Calculated properties

r2SCAN+rVV10 run on C8H9NOS [P-1] finished: bulk modulus = 12 GPa
r2SCAN+U run on Pb2FeNbO6 [I4mm] finished: bulk modulus = 90 GPa
r2SCAN+rVV10 run on Ge3SiTe6 [R3] finished: bulk modulus = 18 GPa
r²SCAN run on Pd13Ge2 [C2/m] finished: bulk modulus = 174 GPa
r²SCAN run on Zr2CoB6 [Pbam] finished: bulk modulus = 236 GPa
r²SCAN run on Cu6GeWS8 [F-43m] finished: bulk modulus = 67 GPa
r²SCAN run on Na2HoF5 [C222] finished: bulk modulus = 56 GPa
r²SCAN run on Mn2InMo3Se8 [R-3m] finished: bulk modulus = 68 GPa